With MACE-MPA-0 (machine-learned potential), we obtain for Ba4Zr2HfTiO12 [I4mm] a volume of the unit cell (40 atoms) of 589.8 Å³ and a volume per atom of 14.75 Å³.
Calculations on HfNbMn3Zn [P63mc] with DFT-r2SCAN yield a unit cell volume (Z = 2) of 186.4 Å³ and a volume per atom of 15.53 Å³.
Calculations on intermetallic Au$_5$Ag$_2$ [C2/c] with DFT-r2SCAN yield a unit cell volume of 489.8 Å³ and a number of atoms in the cell of 28.
Calculations on In4BiS3 [I4/mmm] with DFT-PBEsol yield a cell volume of 383.4 Å³, a number of atoms in the cell of 16 and a volume per atom of 23.96 Å³.
With DFT-r2SCAN, we obtain for intermetallic Ca$_3$CdPb$_2$ [P-3m1] a volume of the conventional unit cell of 173.4 Å³ and a number of formula units Z of 1.
With DFT-r2SCAN, we obtain for intermetallic Au$_5$Zn$_2$In [Cmmm] a unit cell volume of 550.7 Å³ and a number of formula units Z of 4.
Calculations on vanadium zirconium titanium nitride (VZr$_2$TiN$_4$) [Cmmm] with DFT-PBEsol yield a unit cell volume of 168.9 Å³ and a number of formula units Z of 2.
With DFT-r2SCAN, we obtain for gold indium oxide (AuInO$_2$) [R-3m] a cell volume V (hexagonal axes) of 177.8 Å³, a number of formula units Z of 3 and a volume per atom of 14.82 Å³.
With DFT-PBEsol, we obtain for SnIn$_2$SiO$_6$ [P31m] a conventional cell volume of 154.5 Å³ and a number of formula units Z of 1.
With DFT-r2SCAN, we obtain for Au2CuIn4 [R-3m] a unit cell volume (hexagonal axes, Z = 3) of 458.9 Å³ and a volume per atom of 21.85 Å³.
With optB88-vdW, we obtain for germanium(IV) selenide [P6$_3$mc] a unit-cell volume (6 atoms) of 138.9 Å³.
Calculations on Sn3Te2S10 [C2/m] with r2SCAN+rVV10 yield a volume of the conventional unit cell of 715.8 Å³ and a number of formula units Z of 2.
With DFT-r2SCAN, we obtain for tetragonal SmCu2Sn2 [P4/nmm, tetragonal] a cell volume V (10 atoms) of 205.6 Å³.
Calculations on copper zinc cadmium oxide (Cu$_4$ZnCdO$_8$) [F-43m] with DFT (LDA) (remark: doubtful) yield a unit cell volume of 578.8 Å³ and a number of atoms in the cell of 56.
With optPBE-vdW, we obtain for gold mercury sulfide (AuHgS) [Cmcm] a conventional cell volume of 317.5 Å³ and a number of formula units Z of 4.
With DFT-r2SCAN, we obtain for strontium ruthenium oxide (Sr$_4$Ru$_4$O$_{11}$) [Pm] a cell volume of 243.0 Å³, a number of atoms in the cell of 19 and a volume per atom of 12.79 Å³.
Calculations on FeNiRh4S8 [F-43m] with optB88-vdW yield a volume of the unit cell (Z = 4) of 927.0 Å³.
Calculations on intermetallic BaRh$_3$Pb$_2$ [Pmmn] with DFT-r2SCAN yield a unit cell volume (Z = 2) of 267.2 Å³ and a volume per atom of 22.27 Å³.
With r2SCAN+rVV10, we obtain for RbMnO4 [P21/c] a unit cell volume of 406.6 Å³ and a number of formula units Z of 4.
With PBE+D3(BJ), we obtain for ScB$_3$N$_4$ [Pmm2] a cell volume V of 80.02 Å³, a number of atoms in the cell of 8 and a volume per atom of 10.00 Å³.
Calculations on rubidium lead iridium hydride (RbPbIrH$_6$) [F-43m] with SevenNet-0 (machine-learned potential) yield a unit-cell volume (Z = 4) of 477.9 Å³.
With AM05, we obtain for niggliite (SnPt) a cell volume (Z = 2) of 79.76 Å³.
With SevenNet-0 (machine-learned potential), we obtain for intermetallic Hf$_2$Rh [I4/mmm] a unit cell volume of 113.5 Å³, a number of formula units Z of 2 and a volume per atom of 18.92 Å³.
With EAM (force field), we obtain for Au8Al [C2/m] a unit cell volume (Z = 2) of 306.0 Å³ and a volume per atom of 17.00 Å³.